Simulation summary

When an oxygen vacancy in Li4TaNb3O12 (lithium tantalum niobium oxide) [R3, no. 146] (9b site (0.01, 0.38, 0.47)) is calculated with DD-RSH-CAM (remark: further charges may be stable), the zero-phonon line (ZPL) for hole capture at q = +1 is 4.77 eV, the reorganization energy for hole capture by the q = +1 defect is 1.24 eV, the mean phonon energy of the q → q + 1 hole-capture transition with q = +1 is 77 meV, the lower-bound Huang-Rhys factor for capture of a hole by the defect with charge +1 is 16.2, the classical activation energy for non-radiative capture of a hole by the defect with charge +1 is 2.52 eV and the emission maximum assuming radiative hole capture by a center of charge +1 is 3.53 eV.

When Zr2Fe intermetallic [C2/m, no. 12] is calculated with r²SCAN, the density ρ is 6.87 g/cm³.

We ran r2SCAN with HSE06 band edges on Zr2Pd on top of c-BN(001) (remark: this method failed its lab check) and found that its φ_Bn is 2.91 eV and its φ_Bp is 2.87 eV.

When tetragonal TiAl(110) deposited on rhombohedral NaInS2(10-14) is calculated with r2SCAN+rVV10, the shortest distance across the interface is 2.46 angstrom and the interface dipole is 0.766 eV.

We ran r2SCAN+rVV10 on GdBrCl [R3m, no. 160] (remark: the magnetic order is undecided) and found that its maximum atomic magnetic moment μ_max is 7.30 μB, its magnetic polarization J is 1.12 T and its magnetic energy difference ΔE = E_other − E_FM (lowest-energy other order) is 0.0 meV per magnetic atom.

When Ca7Rh20B14 [Fmmm] is calculated with r²SCAN, the product of resistivity and electron mean free path along the least favourable axis is 33.9 ×10⁻¹⁶ Ω m².

We ran r²SCAN on TmMoO4F [P2_1/c, no. 14] and found that its highest polar LO phonon frequency is 998 cm^-1.

As measured, W2B (I4/mcm) has a density of 17.09 g/cm³. When W2B [Cmcm] is calculated with r²SCAN, the density ρ is 17.12 g/cm³, the energy above the convex hull of competing phases is 26 meV per atom, the cohesive energy per atom is 7.61 eV per atom and the DOS at the Fermi level is 0.36 per eV per atom.

When the (10-11) face of Ni2AuSn2Sb2 (nickel gold tin antimonide) [R-3m, no. 166] (film 11.0 angstroms in thickness) is calculated with GGA-PBEsol, the specific surface energy is 0.71 J m-2.

When a phosphorus antisite on the aluminum site in zinc-blende aluminum phosphide [F-43m, no. 216] is calculated with DD-RSH-CAM, the E(2+/+) - E_VBM is 1.39 eV, the E_CBM - E(2+/+) is 1.11 eV, the E(+/0) - E_VBM is 1.81 eV, the E_CBM - E(+/0) is 0.70 eV, the E(0/−) - E_VBM is 2.45 eV and the E_CBM - E(0/−) is 0.06 eV.

When HfPd2Pt6 intermetallic [P-31m, no. 162] is calculated with r²SCAN, the formation enthalpy is -0.51 eV per atom.

Experiment gives TaSi2 (P6422) a formation enthalpy of -119.3 kJ/mol (hexagonal). When C40 tantalum disilicide is calculated with revTPSS, the formation enthalpy is -0.64 eV per atom.

We ran r²SCAN on ThRuH3 (thorium ruthenium hydride) [Cmcm, no. 63] and found that its bare intraband plasma frequency ħω_p is 3.51 eV, its lowest bare plasma energy over all polarisations is 0.74 eV, its lowest plasmon frequency is 12.83 eV, its percentage of solar radiation absorbed by an opaque slab is 54 %, its fraction of daylight transmitted by a 10-nm-thick film is 33 % and its spectral width of the indefinite-permittivity range is 1.17 eV.

When LaZnSi [Imma] is calculated with MACE-MPA-0 (machine-learned potential), the volume per atom is 22.6 A^3/atom.

When a Ni(O2)2F2(010) slab [Pca2_1, no. 29] (outermost layer half a layer of O, subsurface O, F, Ni, O, OF, OF, O, Ni, F, O, 2 O and O) is calculated with r2SCAN+rVV10, the specific surface energy is 0.09 J m-2.

We ran r2SCAN+rVV10 on a Fe(110) coating on Zr-terminated 211 MAX-structured Zr2SnC(0001) and found that its interfacial cleavage energy is 4.35 J m-2, its work of adhesion (limited to the metal's work of cohesion) is 4.35 J m-2, its wetting angle θ is 58 ° and its metal–substrate distance is 2.45 angstrom.

We ran WC on Ti6GaSi [P-6m2] (remark: doubtful: it includes the strain energy of another functional's geometry) and found that its formation enthalpy is -0.42 eV per atom.

When WRuZn intermetallic [P4/nmm, no. 129] is calculated with r²SCAN, the 11 component of the elastic stiffness tensor in Voigt notation is 366 GPa, the 12 component of the elastic stiffness tensor in Voigt notation is 195 GPa, the 13 component of the elastic stiffness tensor in Voigt notation is 163 GPa, the 33 component of the elastic stiffness tensor in Voigt notation is 291 GPa, the 44 component of the elastic stiffness tensor in Voigt notation is 127 GPa and the 66 component of the elastic stiffness tensor in Voigt notation is 143 GPa.

We ran r²SCAN on the (110) face of Pd3AuZn4 intermetallic [P4/mmm, no. 123] (film 10.2 angstroms in thickness) and found that its mean NN distance is 2.619 angstrom, its height difference between the highest and lowest nuclei in the film is 8.354 angstrom and its shortest interatomic distance is 2.553 angstrom.

When Nb4Co3Ir5 [P2/m] is calculated with LDA, the density of states within about 0.4 eV of the Fermi energy is 1.348 states/eV per atom and the maximum site-projected spin moment is 0.001 μB.

When HfCr2Al4 intermetallic [I4/mmm, no. 139] is calculated with r²SCAN, the volume-normalized absorption cross section of a small nanosphere in water (400–700 nm) is 10 μm²/μm³ and the volume-normalized absorption cross section of a small nanosphere in water (700–1350 nm) is 4.1 μm²/μm³.

When RbFeMo2O8 [P-3m1] is calculated with r2SCAN+U, the asymptotic Curie temperature is -2.7 K.

When WRuB4 [P-6m2] is calculated with r²SCAN, the product of resistivity and electron mean free path along the least favourable axis is 17.4 ×10⁻¹⁶ Ω m².

We ran r2SCAN+U on MgInCrO4 [P4122] (at 300 K) and found that its cubic anharmonic force as a percentage of the harmonic force at classical thermal displacements is 15, its percent 4-phonon contribution to τ⁻¹ of heat-carrying phonons is 3 and its wave-like tunneling share of κ_L in percent is 2.